Calculated properties

Crystal & Space group & Functional & Remark & Result \\
\hline
rock-salt YSe & Fm-3m & SevenNet-0 (machine-learned potential) & - & unit cell volume 193.2 Å³; number of formula units Z 4; volume per atom 24.15 Å³ \\
NiTiS3 & R-3 & DFT-r2SCAN & - & unit cell volume (hexagonal axes) 504.6 Å³; number of atoms in the cell 30 \\
ZrSe$_{2}$ & P4$_{2}$/nmc & DFT-r2SCAN & - & volume of the conventional unit cell (Z = 2) 144.8 Å³ \\
CsCl-type GaCo & - & LAK & - & volume of the conventional unit cell 24.00 Å³; number of atoms in the cell 2 \\
Ba2Cu3Ag & Cm & SevenNet-0 (machine-learned potential) & - & cell volume V (Z = 2) 324.7 Å³ \\
Sr$_{3}$BaSSe$_{3}$ & Pmmm & DFT-PBEsol & - & unit cell volume 242.6 Å³; number of formula units Z 1 \\
Ti5AlSn2 & I4/mcm & DFT-r2SCAN & - & conventional cell volume 578.6 Å³; number of atoms in the cell 32 \\
Al$_{6}$AgCo & P-6m2 & DFT-PBE & - & volume of the unit cell (8 atoms) 128.6 Å³; volume per atom 16.07 Å³ \\
BNH$_{5}$F & Cmc2$_{1}$ & rev-vdW-DF2 & doubtful: two programs disagree under rev-vdW-DF2 & unit cell volume 256.4 Å³; number of formula units Z 4 \\
Sn2Pb2SeTe3 & Cmmm & PET-OMAD-S (machine-learned potential) & - & unit-cell volume 498.0 Å³; number of formula units Z 2 \\
C15 Al$_{2}$Ca & - & PET-MAD (a learned potential that was trained on r2SCAN), at its own relaxed structure and not DFT's & - & volume of the conventional unit cell 511.2 Å³; number of atoms in the cell 24 \\
RhRu$_{5}$V$_{2}$ & I4/mmm & DFT-r2SCAN & - & volume of the conventional unit cell (16 atoms) 215.0 Å³ \\